| Crystal | Symmetry | System | Theory | Remark | Result |
|---|---|---|---|---|---|
| sodium cadmium chloride Na6CdCl8 | Fm-3m, no. 225 | Na_Cd | r2SCAN with HSE06 band edges | further charges may be stable | free-to-bound emission linewidth at room temperature (electron capture in charge state 0) 0.75 eV |
| Ca5Si2N6 | C2/m, no. 12 | Si_i | r2SCAN with HSE06 band edges | - | emission FWHM at room temperature for hole capture in charge state 0 0.53 eV |
| tetragonal strontium stannate | - | Sn_i | r2SCAN with HSE06 band edges | further charges may be stable | emission FWHM at room temperature for hole capture in charge state +2 0.61 eV |
| YPSe3S | P-1 | interstitial S | r2SCAN+rVV10 with HSE06 band edges | further charges may be stable | free-to-bound emission linewidth at room temperature (electron capture in charge state +2) 0.45 eV |
| silver bismuth chromium oxide AgBiCr2O8 | I-4, no. 82 | Va_Cr, 2d site at (0, 0.5, 0.75) | r2SCAN with HSE06 band edges | By its imaginary polar vibration the perfect crystal would distort at 0 K, and these numbers are for the undistorted form | free-to-bound emission linewidth at room temperature (electron capture in charge state -5) 0.33 eV |
| mercury phosphide HgP2 | P43212, no. 96 | Va_P, 8b site (0.02, 0.02, 0.63) | r2SCAN with HSE06 band edges | further charges may be stable | free-to-bound emission linewidth at room temperature (electron capture in charge state 0) 0.26 eV |
| CoBO3 | R-3c | O vacancy | r2SCAN with HSE06 band edges | - | emission FWHM at room temperature for hole capture in charge state 0 0.47 eV |
| Sr5SeS4 | C2/m | Cr on Sr's site, site 4i at 0.2 0 0.8 | r2SCAN+rVV10 with HSE06 band edges | - | free-to-bound emission linewidth at room temperature (electron capture in charge state +1) 0.55 eV |
| zinc oxide | - | N_i | HSE06 | further charges may be stable | emission FWHM at room temperature for hole capture in charge state 0 0.78 eV |
| magnesium platinum oxide MgPt3O6 | Cmmm, no. 65 | Va_O, 8p site (0.21, 0.37, 0) | r2SCAN with HSE06 band edges | - | free-to-bound emission linewidth at room temperature (electron capture in charge state 0) 0.25 eV |
| MgGa2SiAs4 | I-42m, no. 121 | Va_As | r2SCAN with HSE06 band edges | - | emission FWHM at room temperature for hole capture in charge state 0 0.35 eV |
| 4H-SiC | P63mc | Ba on C's site, site 2b at 1/3 2/3 0.44 | HSE06 | further charges may be stable | emission FWHM at room temperature for hole capture in charge state +1 0.30 eV |
| Al7BN8 | Cm | Sn on Al's site, site 4b at 0.34 0.24 0.17 | HSE06 | - | emission FWHM at room temperature for hole capture in charge state 0 0.77 eV |
| geikielite (MgTiO3) | R-3 | Mg on Ti's site | r2SCAN with HSE06 band edges | - | free-to-bound emission linewidth at room temperature (electron capture in charge state -1) 0.71 eV |
| MgAg2SiS4 | #82 | substitutional Dy on the Ag site, Wyckoff site 2c, atomic coordinates 0, 0.5, 0.25 | r2SCAN with HSE06 band edges | further charges may be stable | emission FWHM at room temperature for hole capture in charge state +1 0.26 eV |
| ZnSnAsP | I212121, no. 24 | Va_As | r2SCAN with HSE06 band edges | further charges may be stable | emission FWHM at room temperature for hole capture in charge state -1 0.22 eV |
| β-beryllium oxide | - | O_i | r2SCAN with HSE06 band edges | - | emission FWHM at room temperature for hole capture in charge state -1 1.10 eV |
| AlTaO4 | C2/m | Mg on Al's site | r2SCAN with HSE06 band edges | - | free-to-bound emission linewidth at room temperature (electron capture in charge state 0) 0.73 eV |
| cesium aluminum antimonide Cs3Al2Sb3 | P21/m, no. 11 | Va_Al | r2SCAN+rVV10 with HSE06 band edges | further charges may be stable | emission FWHM at room temperature for hole capture in charge state 0 0.33 eV |
| alpha-magnesium sulfate | - | Va_O, at (x, y, z) = (0.23, 0.46, 0.25), Wyckoff 8g | r2SCAN with HSE06 band edges | further charges may be stable | free-to-bound emission linewidth at room temperature (electron capture in charge state +1) 1.03 eV |
| barium tetratitanate | Pmmn, no. 59 | H_i | r2SCAN with HSE06 band edges | - | emission FWHM at room temperature for hole capture in charge state 0 0.64 eV |
| LaSbO4 | P21/c | F on O's site, site 4e at 0.09 0.12 0.33 | r2SCAN with HSE06 band edges | - | emission FWHM at room temperature for hole capture in charge state -1 0.73 eV |
| HfO2 | Pca21 | Pd on Hf's site | HSE06 | - | free-to-bound emission linewidth at room temperature (electron capture in charge state -1) 0.70 eV |
| cadmium beryllium selenide Cd3BeSe4 | P-43m, no. 215 | Va_Be | r2SCAN+rVV10 with HSE06 band edges | - | free-to-bound emission linewidth at room temperature (electron capture in charge state -1) 0.41 eV |
| 2H-molybdenum diselenide | - | Va_Mo | r2SCAN+rVV10 with HSE06 band edges | - | free-to-bound emission linewidth at room temperature (electron capture in charge state 0) 0.20 eV |
| CsCdBr3 | P63/mmc | interstitial H | r2SCAN+rVV10 with HSE06 band edges | - | emission FWHM at room temperature for hole capture in charge state -1 0.65 eV |
| Cd4SeS3 | Pmn21, no. 31 | S_Cd, site at 0 0.82 0.48, multiplicity 2, Wyckoff letter a | r2SCAN+rVV10 with HSE06 band edges | - | free-to-bound emission linewidth at room temperature (electron capture in charge state +1) 0.42 eV |
| fergusonite lutetium niobate | C2/c, no. 15 | Ni_Nb | r2SCAN with HSE06 band edges | further charges may be stable | emission FWHM at room temperature for hole capture in charge state -3 0.56 eV |
| cuspidine (Ca4Si2O7F2) | - | Va_F, Wyckoff position 4e at (0.43, 0.51, 0.6) | r2SCAN with HSE06 band edges | further charges may be stable | emission FWHM at room temperature for hole capture in charge state 0 0.72 eV |
| Mg2InPN4 | Pmn21, no. 31 | N_In | r2SCAN with HSE06 band edges | - | emission FWHM at room temperature for hole capture in charge state -1 0.69 eV |
| Ba3ZnNb2O9 | P-3m1 | interstitial H | r2SCAN with HSE06 band edges | - | emission FWHM at room temperature for hole capture in charge state 0 0.62 eV |
| YCuS2 | Pnma | S vacancy, site 4c at 0.3 0.25 0.26 | r2SCAN with HSE06 band edges | further charges may be stable | emission FWHM at room temperature for hole capture in charge state +1 0.44 eV |